1. LaNi2Ge2 (I4/mmm): r²SCAN cell volume V (10 atoms) 173.3 Å³, volume per atom 17.33 Å³
2. rhombohedral germanium monotelluride: PBEsol cell volume V (hexagonal axes) 157.4 Å³, number of atoms in the cell 6